Calculated properties

crystal & symmetry & case & method & Fermi-contact part of the iron hyperfine field (HFF) [T] \\
\hline
Sr3Fe2W2O12 & R3, #146 & element: Fe & r2SCAN, contact part & 29.0 \\